DFT results

Q: What does HSE06+SOC give for CdHgTe$_2$ (Pmn2$_1$)?
A: The σ$_{aa}$/τ at zero doping and T = 300 K is 0.00014 ×10¹⁸ per Ω m s, the σ$_{aa}$/τ at zero doping and T = 600 K is 0.033 ×10¹⁸ per Ω m s, the σ$_{aa}$/τ at zero doping and T = 900 K is 0.25 ×10¹⁸ per Ω m s, the intrinsic b-axis conductivity per unit relaxation time (σ$_b$/τ) at T = 300 K is 0.00012 ×10¹⁸ per Ω m s, the intrinsic b-axis conductivity per unit relaxation time (σ$_b$/τ) at T = 600 K is 0.029 ×10¹⁸ per Ω m s and the intrinsic b-axis conductivity per unit relaxation time (σ$_b$/τ) at T = 900 K is 0.22 ×10¹⁸ per Ω m s.

Task: estimate the HSE result for MnNbO$_3$ (R$\bar{3}$).
Answer: maximum atom-resolved spin moment 4.506 μ_B

Task: estimate the r²SCAN result for CsGaCr2O8 (P-3m1).
Answer: formation energy -2.0 eV/atom

Q: What does r²SCAN give for As$_3$NaZn$_4$ (R$\bar{3}$m)?
A: The Pugh's ductility index (B/G) is 1.66, the v$_l$ is 4.13 km/s, the transverse elastic wave velocity v$_t$ is 2.39 km/s, the v$_m$ is 2.65 km/s, the Debye temperature is 290 K and the minimal lattice thermal conductivity (k$_{min}$) is 0.67 W/(m·K).

Q: What does r²SCAN give for In$_3$NO$_3$ (R$\bar{3}$m) (at a temperature of 300 K)?
A: The third-order force as a percentage of the second-order force for classical thermal displacements is 18, the 100 × τ$_{4ph}$⁻¹/τ$_{total}$⁻¹ for heat-carrying modes is 6 and the percentage of κ$_{lat}$ carried by phonon coherences is 2.

Q: What does HSE give for InTi$_2$W (P4/mmm)?
A: The cell volume per atom is 17 Å³/atom.

Task: estimate the r²SCAN result for AlVO4 (Cmcm).
Answer: net spin moment 0.0 μ_B/atom

Q: What does HSE06+SOC give for holes in Cs4CdSb2Cl12 (R-3m)?
A: The maximum PF/τ at 300 K is 15 ×10¹⁰ W/(m K² s), the maximum PF/τ at 600 K is 20 ×10¹⁰ W/(m K² s) and the maximum PF/τ at 900 K is 23 ×10¹⁰ W/(m K² s).

Q: What does r²SCAN give for BaS2O7 (P-1)?
A: The electron–LO-phonon coupling constant α$_e$ is 5.97 and the effective longitudinal optical phonon frequency is 29 meV.

Q: What does r2SCAN+rVV10 give for a PtAs$_2$(100) [Pa$\bar{3}$]/LiF(100) [Fm$\bar{3}$m] junction?
A: The work of separation per unit area is 0.247 J m-2, the d$_{min}$ (film–substrate) is 2.99 Å and the interfacial dipole is 0.340 eV.

Task: estimate the r²SCAN result for MgPd2Al2 (P4/mbm).
Answer: incompressibility 128 GPa

Task: estimate the r²SCAN result for Ni$_2$TlY (Pmma).
Answer: cell volume per atom 18 Å³/atom